First-principles data

melt-quenched amorphous Si33.4Zr6.9O17.9N41.8 by DFT (r2SCAN) (remark: a learned potential made the glass) → static dielectric constant 10.803
melt-quenched amorphous Si24.6B12.3La2.8O37.4N22.9 by DFT (r2SCAN) (remark: a learned potential made the glass) → static dielectric constant 6.600
melt-quenched amorphous Si28.3Ge5O66.7 by DFT (r2SCAN) (remark: a learned potential made the glass) → static dielectric constant 4.158
melt-quenched amorphous Zn25Sn16.7O58.3 by DFT (r2SCAN) (remark: a learned potential made the glass) → static dielectric constant 14.950
melt-quenched amorphous Al26.9La17.9O30.9N24.3 by DFT (r2SCAN) (remark: a learned potential made the glass) → static dielectric constant 18.068
melt-quenched amorphous Si18.8Al12.7B4.7O63.8 by DFT (r2SCAN) (remark: a learned potential made the glass) → static dielectric constant 5.006
melt-quenched amorphous Nb20.1Ti9.9O70 by DFT (r2SCAN) (remark: a learned potential made the glass) → static dielectric constant 25.155
melt-quenched amorphous W9.9Ti4.8Te15.3O70 by DFT (r2SCAN) (remark: a learned potential made the glass) → static dielectric constant 24.604
melt-quenched amorphous Zr14.7Ti9.9Hf5.1Al4.4O65.9 by DFT (r2SCAN) (remark: a learned potential made the glass) → static dielectric constant 23.907
melt-quenched amorphous Si24.2Mg16.8O46.6N12.4 by DFT (r2SCAN) (remark: a learned potential made the glass) → static dielectric constant 7.687
melt-quenched amorphous Si13.6B10.9Ca8.6Al5.8O61 by DFT (r2SCAN) (remark: a learned potential made the glass) → static dielectric constant 6.207
amorphous Zn57Sn29Mg14 oxide by DFT (r2SCAN) (remark: a learned potential made the glass) → static dielectric constant 14.213
amorphous Ti63Hf27Mg10 oxide by DFT (r2SCAN) (remark: a learned potential made the glass) → static dielectric constant 24.574
amorphous Zn42Ge30Si20In8 oxide by DFT (r2SCAN) (remark: a learned potential made the glass) → static dielectric constant 9.42
melt-quenched amorphous Ge15.7Te17.7O66.7 by DFT (r2SCAN) (remark: a learned potential made the glass) → static dielectric constant 13.609
melt-quenched amorphous Al21.4Si12.4Y3.8O62.5 by DFT (r2SCAN) (remark: a learned potential made the glass) → static dielectric constant 7.795
melt-quenched amorphous La17.4Ta8.4Hf7.3Zr1.7O65.2 by DFT (r2SCAN) (remark: a learned potential made the glass) → static dielectric constant 21.0
melt-quenched amorphous Ta16.5Hf14.1O69.4 by DFT (r2SCAN) (remark: a learned potential made the glass) → static dielectric constant 18.828
melt-quenched amorphous SiC1.174 (2.598 g/cc) by DFT (r2SCAN) (remark: a learned potential made the glass) → static dielectric constant 11.237
melt-quenched amorphous In16.5Zn15.2Zr9.5O58.8 by DFT (r2SCAN) (remark: a learned potential made the glass) → static dielectric constant 18.264